Formula, Symmetry, Case, Theory, Remark, Result, expt.
Al4InSb5, "Imm2, no. 44", "(0 1 0) slab, outermost layer InSb, subsurface AlSb, from the bulk band edges", HSE, -, VBM depth below vacuum 4.94 eV, -
V3MoB4, Pmm2, -, r²SCAN, -, V-3d N(E_F) per eV per V atom 0.74; Mo-4d N(E_F) per eV per Mo atom 0.53; B-2p N(E_F) per eV per B atom 0.055, -
CrB31N32, Imm2, -, r²SCAN+rVV10, the magnetic order is undecided, largest atomic magnetic moment 1.96 μB; saturation magnetization 0.06 T; energy by which FM order is favored over the best competing order 0.0 meV per magnetic atom, -
Gd4PSnTe2, "Imma, no. 74", "ordering with C2/m symmetry, 46% of pairs unlike", r²SCAN, -, net spin moment 3.56 μ_B/atom, -
cubic InAs(100) on pyrite-type PtAs2(100), -, -, r²SCAN+rVV10 with HSE06 band edges, -, band offset CBM(InAs) − CBM(PtAs2) -0.50 eV, -
P42/mnm IrO2(110) on Fm-3m BaS(100), -, -, r²SCAN+rVV10, this method failed a lab check: work of separation, work of separation W_sep 1.14 J m-2, -
cubic Laves phase Al2Pu, -, -, r²SCAN, not the ground state, volume 20.0 Å³/atom, -
Au5Pd4Zn, "P4/mmm, no. 123", -, r²SCAN, -, Pd-4d N(E_F) per eV per Pd atom 0.53; Au-5d N(E_F) per eV per Au atom 0.15; Zn-3d N(E_F) per eV per Zn atom 0.006, -
Br4I2TcTl2, "C2/m, no. 12", -, r²SCAN+rVV10, -, volume 32.0 Å³/atom, -
a-Si18B8.3P5.9Zn2.4O65.5, -, -, r²SCAN, a learned potential made the glass, dielectric constant κ (static) 4.325, -
BMnY, "P4/nmm, no. 129", -, r²SCAN+rVV10, -, density of states at the Fermi level 0.54 per eV per atom, -
CdHg3SeTe3, Amm2, -, DFT-LDA, -, lowest optical phonon frequency at Γ (imaginary shown as negative) 16.95 cm⁻¹, -
Cr2Mn3O24P6Sn, "P1, no. 1", -, r²SCAN+U, -, principal EFG component V_zz at the Sn site 3.66 ×10²¹ V/m²; η_Q(Sn) 0.29, -
AgPdS4Sn, "Imma, no. 74", -, HSE, -, largest magnitude of the magnetisation integrated over one Pd-centred atomic sphere 0.42 μB; largest magnitude of the magnetisation integrated over one S-centred atomic sphere 0.14 μB, -
RuTi2Zr, "P4/mmm, no. 123", -, r²SCAN, -, plasma frequency 4.44 eV; RMS Fermi velocity 3.89 ×10⁵ m/s; ρλ 10.0 ×10⁻¹⁶ Ω m²; minimum plasma energy ħω_p 3.69 eV; max. plasma freq. 4.77 eV; figure of merit ρλ along the optimal transport axis 8.58 ×10⁻¹⁶ Ω m², -
crystalline Mo3Ru on amorphous Al2O3 with 7 O/nm² between them, -, -, r²SCAN, a learned potential made the glass, work function of the separated electrode 5.475 eV; unrelaxed W_ad 2.305 J m-2, -
Fe2Rh3Sr, "P6/mmm, no. 191", -, r²SCAN, -, Sr-4d N(E_F) per eV per Sr atom 0.13; Fe-3d N(E_F) per eV per Fe atom 0.48; Rh-4d N(E_F) per eV per Rh atom 0.70, -
CuLiO2, "Pmmm, no. 47", -, r²SCAN+U, -, volume 13.8 Å³/atom, -
Cu5Mg, R32, -, r²SCAN, -, phonon contribution to the basal-plane electrical resistivity at 300 K 4.447 uOhm cm; 300 K lattice-scattering resistivity along c 4.091 uOhm cm; electron-phonon coupling constant λ 0.221; electron MFP at 300 K 21.07 nm, -
AlAs2Ga3P2, "Cmm2, no. 35", -, WC, -, calculated bandgap 1.24 eV, -
Br8H2KTc, "P-1, no. 2", -, r²SCAN+rVV10, -, 4p-projected electron count per Br site in the occupied bands 5.3; VBM-referenced center of mass of the occupied Br 4p partial DOS -1.85 eV, -
beta-As2Cu2O7, -, -, r²SCAN, -, electron DOS effective mass 3.7 m_e; 300 K effective density of conduction-band states N_C 1.8e+20 cm^-3; gap to the next-higher conduction band in the same spin channel 1.42 eV; effective mass (holes) 2.5 m_e; effective hole mass for density of states calculations 4.8 m_e; effective valence band density of states (300 K) 2.7e+20 cm^-3, -
C18H18ClN3O4, "P1, no. 1", -, r²SCAN+rVV10, -, distance to the convex hull 248 meV atom⁻¹; E_coh 4.93 eV/atom; mass density 1.49 g/cm3, -
Ag2YZn2, "C2/m, no. 12", -, r²SCAN, -, Y-4d N(E_F) per eV per Y atom 0.81; Ag-4d N(E_F) per eV per Ag atom 0.040; Zn-3d N(E_F) per eV per Zn atom 0.005, -
As3Ge2Si, "C2/m, no. 12", -, r²SCAN+rVV10, -, G-modulus 24 GPa; Young's modulus 58 GPa, -
CuO4Sr, "P-1, no. 2", -, r²SCAN, -, O–O nearest-neighbor distance 1.30 Å; d_NN(Cu–O) 1.77 Å; d_NN(Sr–O) 2.45 Å, -
In4IrRhY2, "Amm2, no. 38", -, r²SCAN, -, G-modulus 32.6 GPa; Young's modulus 88.3 GPa; lateral contraction ratio ν 0.35; mass density 8.90 g/cm3; bulk modulus −V(∂P/∂V) 99.3 GPa; universal anisotropy factor A_U 2.0, -
CaRuSc2, "P4/mmm, no. 123", -, r²SCAN, -, average partial charge on scandium by Bader partitioning 0.89 e; average partial charge on ruthenium by Bader partitioning -2.46 e, -
Ho3NbO7, "P-1, no. 2", -, r²SCAN, 4f levels left out, calculated smallest valence-to-conduction band separation at the same k-point 3.40 eV, -
L21 Au2CeIn, -, "(1 0 0) slab, outermost layer half a layer of Au, subsurface CeIn", r²SCAN, -, E_vac − E_F 4.19 eV, -
BiSb, "R3m, no. 160", -, HSE06+D3, -, mass density 8.85 g/cm3, "BiSb (R-3m): density 8.392 g/cm³ (284.15 K, specific gravity of Bi-Sb alloy)"
Pt2S6SeTeW2, "Cm, no. 8", -, GGA-PBEsol, -, formation energy from the elements -0.39 eV/atom, -